Computed values

PET-OMAD-S (machine-learned potential) predicts that Cu3Au-type PdAu3 has a unit cell volume (4 atoms) of 65.05 Å³.
PET-OMat-S+D3(BJ) (machine-learned potential) predicts that C10H24Cu2N4O8 in P-1 (remark: not the ground state) has a unit cell volume of 409.0 Å³ and a number of atoms in the cell of 48.
PET-OMAD-S (machine-learned potential) predicts that NaIrTe2 in P-3m1 has a unit cell volume of 99.52 Å³ and a number of atoms in the cell of 4.
r2SCAN predicts that Ti3NbPd in C2/m has a unit cell volume (20 atoms) of 331.8 Å³.
PBEsol gives WIr2Co in Ama2 a unit cell volume (16 atoms) of 214.4 Å³.
SCAN gives LaDyAl2O6 in Pmn21 a unit cell volume (Z = 2) of 209.8 Å³.
PBE+U gives Sr2LuFeO5 in Ima2 a unit cell volume (Z = 4) of 556.9 Å³.
MACE-MPA-0 (machine-learned potential) gives Si2CGe in R3m a unit cell volume (hexagonal axes) of 187.8 Å³ and a number of atoms in the cell of 12.
LDA gives CaBi2ZrO6 in R3 a unit cell volume (hexagonal axes) of 435.3 Å³ and a number of atoms in the cell of 30.
PBEsol gives K3LiO2 in Pn-3m a unit cell volume of 227.4 Å³, a number of formula units Z of 2 and a volume per atom of 18.95 Å³.
PET-OMat-S (machine-learned potential) gives HfZr2SiO8 in P-4m2 a unit cell volume of 131.9 Å³ and a number of atoms in the cell of 12.
r2SCAN gives NaHf3Pt3CuSn2Sb2 in R3m a unit cell volume (hexagonal axes) of 763.6 Å³ and a number of formula units Z of 3.
PBEsol gives SrTiO3 in P4mm a unit cell volume (5 atoms) of 59.36 Å³ and a volume per atom of 11.87 Å³.
PET-OMat-S+D3(BJ) (machine-learned potential) predicts that Hf4TiZn5 in P4/mmm has a unit cell volume of 168.5 Å³ and a number of atoms in the cell of 10.
r2SCAN predicts that CsAlSiO4 in P31c has a unit cell volume (Z = 2) of 226.7 Å³.
r2SCAN gives L12 MnZn3 in Pm-3m a unit cell volume of 55.28 Å³, a number of atoms in the cell of 4 and a volume per atom of 13.82 Å³.
r²SCAN+rVV10 predicts that Mg3WO6 in P21/c has a unit cell volume of 202.2 Å³ and a number of atoms in the cell of 20.
PBE gives Ir2Co2P in Ccc2 a unit cell volume of 258.6 Å³, a number of atoms in the cell of 20 and a volume per atom of 12.93 Å³.
PBEsol predicts that TaCu in R-3m has a unit cell volume (hexagonal axes) of 90.38 Å³, a number of formula units Z of 3 and a volume per atom of 15.06 Å³.
HSE06 gives SrLaPSe in R3m a unit cell volume (hexagonal axes) of 352.6 Å³ and a number of atoms in the cell of 12.
HSE06+D3(BJ) gives TaWS2Se2 in P3m1 a unit cell volume of 111.7 Å³ and a number of atoms in the cell of 6.
mBEEF gives HfTaB4 in P6/mmm a unit cell volume (Z = 1) of 55.74 Å³ and a volume per atom of 9.289 Å³.
r2SCAN predicts that Sn4SiGe5 in Imm2 has a unit cell volume of 543.6 Å³ and a number of atoms in the cell of 20.
r2SCAN gives AcCdInO4 in C2/c a unit cell volume (Z = 8) of 889.8 Å³.
r²SCAN+D3(BJ) predicts that MgSn5O6 in Pmm2 has a unit cell volume of 206.1 Å³ and a number of formula units Z of 1.
r2SCAN gives Ca6Ga5 in Immm a unit cell volume (Z = 2) of 581.2 Å³ and a volume per atom of 26.42 Å³.
LDA gives CdHgSeTe in P3m1 a unit cell volume (4 atoms) of 122.3 Å³ and a volume per atom of 30.58 Å³.
r2SCAN predicts that V6IrGa in Pm-3 has a unit cell volume of 107.3 Å³ and a number of atoms in the cell of 8.
PBEsol predicts that delafossite CuGaO2 has a unit cell volume (hexagonal axes, Z = 3) of 131.3 Å³.
r2SCAN gives NaPS3 in R3c a unit cell volume (hexagonal axes, 30 atoms) of 777.0 Å³.
r2SCAN predicts that La2AlGe2 in Immm has a unit cell volume (10 atoms) of 245.9 Å³.
PBEsol predicts that Ba2LaTaO6 in P2_1/c has a unit cell volume (20 atoms) of 317.0 Å³.